Calculated properties

r2SCAN gives monoclinic LaVO2(IO3)4·H2O (P21) an average La Bader charge of 2.35 e, an average V Bader charge of 2.30 e, an average H Bader charge of 0.64 e, an average I Bader charge of 2.72 e and an average O Bader charge of -1.12 e.